Computed values

## Fe4Pd5 [P63/mcm]
DFT (r2SCAN) results
total magnetic moment: 14.4 μB per formula unit

## AgCo4MnTe8 [F-43m]
DFT (r2SCAN) results
remark: another spin order may be lower
magnetic moment per formula unit: 4.01 μB

## ErTl3 [Pm-3m]
DFT (PBEsol) results
magnetic moment: 0.00 μB per formula unit

## Fe3Sn [Pm-3m]
DFT (r2SCAN) results
magnetic moment: 7.93 μB/formula unit

## GeSe [R-3m]
r2SCAN+rVV10 results
magnetic moment per formula unit: 0.00 μB

## B2 TmIr
DFT (r2SCAN) results
remark: 4f moments left out
net magnetic moment: 0.00 μB per formula unit

## SrYNi2O5 [P4/mmm]
PBE+U results
remark: another spin order may be lower
total magnetic moment: 3.00 μB per formula unit

## scheelite-type CaZnF4
r2SCAN+rVV10 results
magnetic moment: 0.00 μB per formula unit

## NdLaCrGa6 [F-43m]
DFT (r2SCAN) results
remark: another spin order may be lower
magnetic moment: 5.71 μB/formula unit

## ScCr6P4 [P-6m2]
DFT (r2SCAN) results
net magnetic moment: 0.00 μB/formula unit

## Fe6CoRu2Rh2Ga [P2/m]
DFT (r2SCAN) results
total magnetic moment: 23.47 μB per formula unit

## In4SbTe3 [Pm-3m]
r2SCAN+rVV10 results
net magnetic moment: 0.00 μB per formula unit

## YScSe3 [Pnma]
DFT (r2SCAN) results
magnetic moment: 0.00 μB/formula unit

## Mn2MoSi [Fm-3m]
DFT (PBEsol) results
net magnetic moment: 0.00 μB per formula unit

## Cu4SnAs4P6 [R3m]
DFT (r2SCAN) results
net moment per formula unit: 0.00 μB

## KAg9Zn2 [I41/amd]
DFT (r2SCAN) results
total spin moment: 0.00 μB/formula unit